Compound; Space group; System; Theory; Remark; Result
lithium copper fluoride Li5CuF8; R-3m, rhombohedral; -; HSE06 hybrid DFT; -; theoretical band gap 3.6 eV
RbCeZn2Br8; R-3; -; r2SCAN+U; -; "nearest neighbours (Zn–Br) 2.32 Å; nearest neighbours (Ce–Br) 2.93 Å; nearest neighbours (Rb–Br) 3.94 Å"
lanthanum rhodium silicide LaRh3Si7; R-3c, rhombohedral; -; r2SCAN meta-GGA; -; volume 16 Å³ per atom
CuEuO6Te; P-31c, trigonal; -; r2SCAN meta-GGA; -; "mean phonon frequency (Eu) 118 cm-1; mean phonon frequency (Cu) 266 cm-1; mean phonon frequency (Te) 249 cm-1; mean phonon frequency (O) 443 cm-1"
gold oxide AuO; C2/m, monoclinic; -; MACE-MPA-0+D3(BJ) (machine-learned potential); -; volume 15 Å³ per atom
Sn3SbTe2; Immm; -; r2SCAN+rVV10; -; "band centre from the Fermi level (filled shells, Sb 5p) -2.89 eV; electrons per atom (filled shells, Te 5s) 1.8; band centre from the Fermi level (filled shells, Te 5s) -11.46 eV; electrons per atom (filled shells, Te 5p) 4.3; band centre from the Fermi level (filled shells, Te 5p) -3.01 eV"
C22H18N4O4; P-1, triclinic; -; r2SCAN+SOC; -; "valence spin splitting 0.00 meV; valence spin splitting coefficient α 0.00 eV Å; conduction spin splitting 0.00 meV; conduction spin splitting coefficient α 0.00 eV Å"
AgAsF7; Imma, orthorhombic; -; r2SCAN meta-GGA; -; bulk modulus 12 GPa
copper cobalt aluminum selenide CuCo4AlSe8; F-43m, cubic; -; HSE06 hybrid DFT; -; theoretical band gap 1.1 eV
BaPtGe2; Cmcm; -; r2SCAN meta-GGA; -; "states at the Fermi level per eV per atom of its element (Ba 5d) 0.49; states at the Fermi level per eV per atom of its element (Pt 5d) 0.36; states at the Fermi level per eV per atom of its element (Ge 4s) 0.063; states at the Fermi level per eV per atom of its element (Ge 4p) 0.49"
Sr3Hf2O7; Ccce; -; r2SCAN+SOC; -; "valence spin splitting 0.00 meV; valence spin splitting coefficient α 0.00 eV Å; conduction spin splitting 0.00 meV; conduction spin splitting coefficient α 0.00 eV Å"
Ti-Ta compound TiTa7; P4/mmm, tetragonal; -; SevenNet-l3i5 (machine-learned potential); -; lowest optical phonon at the zone centre (negative if imaginary) 75.33 cm⁻¹
Ti-Ta-Co compound Ti6TaCo5; Immm, orthorhombic; (001) surface, film 18.9 angstroms in thickness; r2SCAN meta-GGA; doubtful; work function 4.1 eV
P3121 Te(10-10) on Fd-3m La2Zr2O7(110); -; -; r2SCAN+rVV10 with HSE06 band edges; -; "valence offset (film less substrate) 2.04 eV; conduction offset (film less substrate) -3.09 eV"
SrRuO4; I41/a; j: 1.24, double counting: following, bands: r2scan, kelvin: 600; r2SCAN+DMFT at 600 K with J = 1.24 eV, paramagnetic; -; "paramagnet's largest lasting local moment along one axis by DMFT 1.59 μB; largest instantaneous local moment along one axis by DMFT 2.19 μB"
Ga5P3STe2; Pmm2, orthorhombic; -; r2SCAN meta-GGA; -; "electron Frohlich coupling 0.247; electron polaron binding 7.9 meV; electron polaron mass 0.21 m_e; hole Frohlich coupling 0.437; hole polaron binding 15 meV; hole polaron mass 0.58 m_e"